- Pb₂OFCl (space group No. 67): MACE-MPA-0 (machine-learned potential) unit-cell volume (Z = 4) 446.4 Å³